Calculated properties

Crystal & Symmetry & Method & Calculated electron polaron level relative to the valence band maximum, with any spin-orbit correction to E$_g$ [eV] \\
\hline
RbNaLiTlF$_6$ & No. 14 & derived from HSE06, and from the study of self-trapping (r²SCAN, with the carrier's self-interaction removed), with any spin-orbit correction & 2.11 \\